Simulation summary

Formula  Method  Remark  σ/τ at zero doping and T = 300 K [×10¹⁸ per Ω m s]  σ/τ at zero doping and T = 600 K [×10¹⁸ per Ω m s]  σ/τ at zero doping and T = 900 K [×10¹⁸ per Ω m s]
C15 Laves phase BaPd2  r2SCAN + SOC  The undoped crystal's own electrons and holes change the coefficient by 10 μV/K or more up to 10²⁰ per cm³ at 300 K, up to 10²⁰ at 600 K and up to 10²¹ at 900 K, and the second set's often at heavier doping and lower temperature too. Those values, of which some even have their sign reversed, hang on the overlap, and on giving electrons and holes the same relaxation time. HSE06 gives these bands no gap  79  80  83